Computed values

Task: estimate the r2SCAN result for CoPa2C2 [I4/mmm].
Answer: real part of the dielectric constant at a wavelength of 633 nm 10 and imaginary permittivity ε″ at 633 nm 18

Task: estimate the r2SCAN result for SnZn2Y2 [Cmmm].
Answer: real part of the dielectric constant at a wavelength of 633 nm -0.33 and imaginary permittivity ε″ at 633 nm 20

Task: estimate the r2SCAN result for ordered Sr0.25Ca0.75Ag2 [R3m].
Answer: real part of the dielectric constant at a wavelength of 633 nm -12 and imaginary permittivity ε″ at 633 nm 4.3

Task: estimate the r2SCAN result for InPtGe [P4/nmm].
Answer: real part of the dielectric constant at a wavelength of 633 nm -12 and imaginary permittivity ε″ at 633 nm 14

Task: estimate the r2SCAN result for NdMg12 [I4/mmm].
Answer: real part of the dielectric constant at a wavelength of 633 nm -26 and imaginary permittivity ε″ at 633 nm 24

Task: estimate the r2SCAN+rVV10 result for SnLa6Se5 [C2/m].
Answer: real part of the dielectric constant at a wavelength of 633 nm 1.8 and imaginary permittivity ε″ at 633 nm 7.0

Task: estimate the r2SCAN+rVV10 result for Sn3As [Pmm2].
Answer: real part of the dielectric constant at a wavelength of 633 nm -23 and imaginary permittivity ε″ at 633 nm 27

Q: What does r2SCAN give for VGaAl [Cmmm]?
A: The real part of the dielectric constant at a wavelength of 633 nm is 7.3 and the imaginary permittivity ε″ at 633 nm is 22.